[HISS] Ca₆CuAu₂Bi₃ (Immm): cell volume = 660.9 Å³, number of formula units Z = 2
[PBEsol] NaSbTe₂ (R3̄m): cell volume (hexagonal axes, Z = 3) = 370.6 Å³
[PBEsol] cubic SrZrO₃: cell volume (5 atoms) = 70.15 Å³, volume per atom = 14.03 Å³
[MACE-MPA-0 (machine-learned potential)] Sn₂SeTe (P4/mmm): cell volume = 121.0 Å³, number of formula units Z = 1, volume per atom = 30.26 Å³
[PBEsol] Zr2Nb2Ta4SiGe3 (I4mm): cell volume = 418.2 Å³, number of atoms in the cell = 24
[PBEsol] Hg₂PBr (R3m): cell volume (hexagonal axes, Z = 3) = 352.8 Å³, volume per atom = 29.40 Å³
[r2SCAN] MgRh₂Al (Fm3̄m): cell volume = 220.5 Å³, number of formula units Z = 4
[r2SCAN] ordered Zr₀.₅Ti₀.₅Si (Pmn2₁): cell volume (8 atoms) = 129.7 Å³, volume per atom = 16.22 Å³
[PET-OMat-S (machine-learned potential)] Pb₃MgSnS₅ (R3m): cell volume (hexagonal axes, 30 atoms) = 741.3 Å³
[PBE] Ce₂Co₃Ni (R3̄m): cell volume (hexagonal axes, 18 atoms) = 267.5 Å³
[r2SCAN] Al₃In₂P₂Sb₃ (Imm2): cell volume = 551.6 Å³, number of formula units Z = 2
[LDA] CFN (I4mm): cell volume = 85.81 Å³, number of atoms in the cell = 6
[PBE+D3(BJ)] 6R-PbI₂: cell volume (hexagonal axes) = 379.3 Å³, number of formula units Z = 3
[r2SCAN+U+rVV10] VO(OH)2 (C2/c): cell volume = 200.2 Å³, number of formula units Z = 4
[PBE] Pb₂RuTaO₆ (P4/mmm): cell volume = 132.2 Å³, number of formula units Z = 1
[r2SCAN+rVV10] ordered Ge₀.₅Si₀.₅C (P4̄m2): cell volume = 44.20 Å³, number of atoms in the cell = 4, volume per atom = 11.05 Å³
[r2SCAN+U] LiFeCrNbO₆ (R3): cell volume (hexagonal axes, 30 atoms) = 309.0 Å³, volume per atom = 10.30 Å³
[rVV10] Zn₃CdAt₈ (P3̄m1): cell volume = 440.1 Å³, number of formula units Z = 1
[r2SCAN] RuB₄ (Pmmn): cell volume = 80.70 Å³, number of atoms in the cell = 10
[PBEsol] NaZnCdInS4 (P1) (remark: doubtful: it relaxed to a cell whose proportions differ from the given one's by over 8%): cell volume = 189.6 Å³, number of atoms in the cell = 8
[r2SCAN] ordered Sc₀.₅Al₀.₅N (R3̄m): cell volume (hexagonal axes) = 117.8 Å³, number of atoms in the cell = 12, volume per atom = 9.820 Å³
[PBEsol] PtNiGe₂ (Pm): cell volume (Z = 4) = 235.3 Å³
[PBEsol] Sr₄YSc₇O₁₆ (Pm): cell volume = 350.5 Å³, number of formula units Z = 1
[PET-MAD-S 1.6 (machine-learned potential)] In3Al2PAs4 (R3m): cell volume (hexagonal axes, 30 atoms) = 768.6 Å³, volume per atom = 25.62 Å³
[r2SCAN] KMgVO₄ (I4̄): cell volume = 242.3 Å³, number of atoms in the cell = 14, volume per atom = 17.31 Å³
[SevenNet-0 (machine-learned potential)] Sr2SbTaO6 (P4/mmm): cell volume = 146.5 Å³, number of atoms in the cell = 10
[r2SCAN] alpha-AgAlO₂: cell volume (hexagonal axes, 12 atoms) = 132.0 Å³
[PBE] K6NbPSe8 (R3): cell volume (hexagonal axes, 48 atoms) = 1592 Å³
[PBEsol] layered LiMoO2 (R-3m): cell volume (hexagonal axes, Z = 3) = 105.4 Å³
[r2SCAN+rVV10] KHf3Bi5 (R3m): cell volume (hexagonal axes) = 916.4 Å³, number of formula units Z = 3, volume per atom = 33.94 Å³
[rVV10] Y₂AlInCl₈ (P1̄): cell volume = 339.4 Å³, number of formula units Z = 1, volume per atom = 28.28 Å³
[PBEsol] Mg₂Y (P6₃/mmc): cell volume = 154.8 Å³, number of formula units Z = 2, volume per atom = 25.80 Å³